monoclinic manganese(II) arsenate in P21/c; r²SCAN+U; root mean square displacement (RMSD) of O along the crystallographic a axis at 298 K 0.106 Å; rms vibrational amplitude of O in the b direction at 298 K 0.106 Å; root mean square atomic displacement (O, ∥ c, 298 K) 0.105 Å